DFT results

Formula, Space group, Functional, Static dielectric constant ε_0, observed
CaFeV(P2O7)2, P1, r²SCAN+U and HSE06, 8.2, -
rock-salt BaSe, Fm-3m, B3LYP, 13.1, static permittivity = 10.7
CsCdBr3, P63/mmc, r²SCAN and r²SCAN+rVV10, 8.1, -
K2ThF6, P-62m, r2SCAN, 8.0, -
LiAgMoO4, I-4, PBEsol, 6.4, -
MgCd2Se3, Cc, r2SCAN, 8.7, -
Li4Sr3Si2N6, C2/m, r2SCAN, 20.9, -
NdSbO4, P2_1/c, r2SCAN, 14.9, -
Nd2CoPtO6, P2_1/c, r²SCAN+U and HSE06, 15.2, -
Na3InI3Cl3, P1, PBEsol, 9.5, -
CsKCa2As2, P4mm, PBEsol, 14.2, -
ordered GeSe0.25S0.75, P-1, r²SCAN and r²SCAN+rVV10, 18.4, -